Computed values

| formula | space group | system | experiment | functional | remark | result |
|---|---|---|---|---|---|---|
| 4H-SiC | P63mc | nearest-neighbor Ga(Si)–Be(Si) pair | - | HSE06 | - | pair binding energy (energy cost of separating the pair) for Be(Si)^0 + Ga(Si)^0 ⇌ (Be(Si)–Ga(Si))^0 0.29 eV; pair binding energy (energy cost of separating the pair) for Be(Si)^0 + Ga(Si)^-1 ⇌ (Be(Si)–Ga(Si))^-1 0.20 eV; pair binding energy (energy cost of separating the pair) for Be(Si)^-1 + Ga(Si)^-1 ⇌ (Be(Si)–Ga(Si))^-2 -0.35 eV; pair binding energy (energy cost of separating the pair) for Be(Si)^-2 + Ga(Si)^-1 ⇌ (Be(Si)–Ga(Si))^-3 -0.98 eV |
| MnAl2O4 | Imma | - | MnAl2O4 (spinel, Fd-3m): density = 4.08 g/cm³ (X-ray density) | r2SCAN+U | - | distance to the convex hull 125 meV/atom; D_calc 4.16 g/cm3 |
| CePdTl | P-62m | (10-11) surface, ending in Ce over Tl | - | r2SCAN | - | E_vac − E_F 2.82 eV |
| K2CoSiO4 | Pca21 | - | - | r2SCAN+U | - | hole effective mass along a 14 m_0; m*_h,b 34 m_0 |
| TaFe2 | P63/mmc | - | - | r2SCAN | - | centroid of the Ta-projected phonon DOS 112 cm-1; centroid of the Fe-projected phonon DOS 237 cm-1 |
| Rh2PtAl | P4/mmm | - | - | PBEsol | - | bulk modulus B 248 GPa |
| Ba3Rh2Bi4 | C2/m | - | - | r2SCAN+rVV10 | - | ε_2 at 0.5 eV excluding the intraband (Drude) term 35; ε_2 at 0.75 eV excluding the intraband (Drude) term 24; ε_2 at 1 eV excluding the intraband (Drude) term 24; ε_2 at 1.25 eV excluding the intraband (Drude) term 22; ε_2 at 1.5 eV excluding the intraband (Drude) term 19; ε_2 at 2 eV excluding the intraband (Drude) term 13 |
| BiInS2 | P21/m | - | - | HSE06 | - | theoretical bandgap 0.24 eV |
| bilayer with HfSSe on top of WTeSe | - | - | - | r2SCAN+rVV10 with HSE06 band edges | this method failed a lab check: barrier for holes | valence band offset E_v(WTeSe) − E_v(HfSSe) 0.764 eV |
| WRh | P4/mmm | - | - | r2SCAN | - | elastic constant C11 651 GPa; elastic constant C12 101 GPa; elastic constant C13 206 GPa; elastic constant C33 536 GPa; elastic constant C44 202 GPa; elastic constant C66 74.9 GPa |
| InGa2AlAs4 | Amm2 | -2% [100] uniaxial strain | - | r2SCAN | - | ΔE vs. the undeformed cell 3.342 meV/atom; stress along the uniaxial loading direction (positive for tension) -2.240 GPa |
| W8Re | I4/mmm | with the lattice vectors of Nb8Re | - | PET-OMat-S (machine-learned potential) | - | VRH shear modulus G 103.4 GPa; isotropic Young's modulus in the Voigt–Reuss–Hill (VRH) scheme 264.8 GPa; elastic stiffness coefficient c11 343.9 GPa; elastic stiffness coefficient c12 125.2 GPa; elastic stiffness coefficient c13 128.9 GPa; elastic stiffness coefficient c33 350.5 GPa |
| PdCu6Au | P4/mmm | - | - | r2SCAN | - | formation energy per atom -0.08 eV per atom |
| NiRhSi | Pnma | - | - | r2SCAN | - | Bader partial charge averaged over Ni sites -0.28 e; Bader partial charge averaged over Rh sites -0.45 e; Bader partial charge averaged over Si sites 0.73 e |
| Ag2Zn5Ga5 | C2/m | - | - | r2SCAN | - | resistivity–mean free path product along the worst axis 18.0 ×10⁻¹⁶ Ω m² |
| K3EuGe2O7 | P63/mmc | - | - | HSE06 | - | theoretical bandgap 3.78 eV |
| PtGaCrO6 | P42nm | - | - | r2SCAN | - | mean atomic volume 10.0 Å³ per atom |
| KAg2NpCl8 | P-1 | - | - | r2SCAN+U | - | distance to the convex hull 38 meV/atom; D_calc 3.62 g/cm3 |
| TiVPt2Se8 | P2/m | with the lattice vectors of ZrVPt2Se8 | - | rVV10 | - | density of electronic states g(E) within roughly 0.4 eV on either side of the Fermi level 0.534 states/eV per atom; spin polarisation of the electronic states near the Fermi level 33.62 %; largest local magnetic moment (spin contribution) 1.350 μ_B |
| CsCr6Te8 | P-3 | - | - | PBEsol | the magnetic order is undecided | maximum local moment m_max 2.94 μ_B; net magnetization 0.00 T; abs((N_↑ − N_↓)/(N_↑ + N_↓)) at E_F 0.00 %; energy of the lowest non-ferromagnetic order relative to the ferromagnetic state -53 meV per magnetic atom |
| Y10Al3Bi3 | P-62m | - | - | r2SCAN | - | main component V_zz of the EFG tensor at Al 2.06 ×10²¹ V/m²; EFG asymmetry parameter η at the Al site 0.26; unsigned quadrupole coupling constant (QCC) of Al 7.30 MHz; highest Al NQR frequency 2.16 MHz; main component V_zz of the EFG tensor at Bi 24.8 ×10²¹ V/m²; EFG asymmetry parameter η at the Bi site 0.27 |
| Hf2CoGe2 | C2/m | - | - | r2SCAN | - | electronic density of states N(E_F) with SO coupling 0.57 per eV per atom |
| Bi2Te2Se0.6S0.4 | R-3m | random alloy | - | r2SCAN+rVV10 | - | ΔE_mix 1.9 meV/atom; enthalpic interaction parameter 0.039 eV per shared site; D_calc 7.49 g/cm3; excess volume relative to Vegard's law -0.2 % |
| LiSn2SbTe4 | P2/m | - | - | r2SCAN+rVV10 | - | Sn-5s N(E_F) per eV per Sn atom 0.035; Sn-5p N(E_F) per eV per Sn atom 0.091; Sb-5s N(E_F) per eV per Sb atom 0.002; Sb-5p N(E_F) per eV per Sb atom 0.21; Te-5s N(E_F) per eV per Te atom 0.009; Te-5p N(E_F) per eV per Te atom 0.057 |
| Pt2Pd4In(110) | C2/m | 10.7-Å-thick slab | - | WC | doubtful: it includes the strain energy of another functional's geometry | surface energy per unit area 2.01 J/m2 |
| Ti4CrAlN2 | P-6m2 | (11-20) surface, 5.9 Å film | - | PBEsol | doubtful | density of electronic states g(E) within roughly 0.2 eV on either side of the Fermi level 0.800 states/eV per atom; spin polarisation of the electronic states near the Fermi level -11.43 %; largest local magnetic moment (spin contribution) 1.152 μ_B |
| orthorhombic As2O5 | - | - | formation enthalpy = -217.9 kcal/mol (291 K) | MS2 | - | formation energy per atom -1.25 eV per atom |
| BiFeCr2O8 | C2/m | - | - | r2SCAN+U | - | shear modulus 91.9 GPa; tensile modulus 238 GPa; negative ratio of transverse to axial strain 0.29; D_calc 6.34 g/cm3; B 185 GPa; Ranganathan–Ostoja-Starzewski anisotropy index 2.0 |
| 1L ZrS2/Ru(10-10) interface | - | - | - | r2SCAN+rVV10 | the sheet didn't stay whole | unrelaxed separation energy per unit area 2.48 J/m2; monolayer–substrate separation 1.60 Å; work function Φ of the contact 4.84 eV; vacuum-level shift ΔE_vac upon sheet adsorption 0.493 eV |
| RuAl3 | P63/mmc | - | - | r2SCAN | - | bulk modulus B 152 GPa |
| Ba4MgSi2N6 | Fddd | point defect V(N), 32h site at (0.09, 0.37, 0.44) | - | r2SCAN with HSE06 band edges | further charges may be stable | (+3/+2) CTL above the VBM 0.36 eV; (+3/+2) CTL below the CBM 2.19 eV; (+2/+1) CTL above the VBM 0.93 eV; (+2/+1) CTL below the CBM 1.62 eV |
| Fr3Ag2F9 | P-3m1 | - | - | HSE06 | - | maximum absolute local magnetic moment on Ag (atomic-sphere integration) 0.88 μ_B; maximum absolute local magnetic moment on F (atomic-sphere integration) 0.25 μ_B |